| crystal | symmetry | theory | τ$_e$ at 2 eV (G₀W₀) [fs] | electron inelastic mean free path λ at 2 eV in the G0W0 approximation [nm] | electron inelastic mean free path λ at 5 eV in the G0W0 approximation [nm] | hot-hole lifetime at 2 eV (G0W0) [fs] | hole IMFP at 2 eV (G0W0) [nm] |
|---|---|---|---|---|---|---|---|
| ZnPtCa$_2$ | Amm2 | G0W0 from r2SCAN | 4.1 | 1.46 | 0.3 | 5.1 | 1.7 |
| Ga$_6$PdLa | P4/mmm | G0W0 from r2SCAN | 16.1 | 2.1 | 1.1 | 11.1 | 5.6 |
| Sn$_4$Hg | P6/mmm | G0W0 from r2SCAN | 10.7 | 14.7 | 3.1 | 8.4 | 9.2 |
| η-AuSn4 | Ccce | G0W0 from r2SCAN | 13.1 | 10.5 | 1.7 | 9.5 | 8.1 |
| ordered W$_{0.75}$Mo$_{0.25}$ | Fm-3m | G0W0 from r2SCAN | 14.8 | 8.7 | 1.9 | 17.2 | 9.5 |